First-principles data

B<sub>2</sub>SbP [P-4m2, #115] by LDA => cell volume V (Z = 1) 56.67 Å³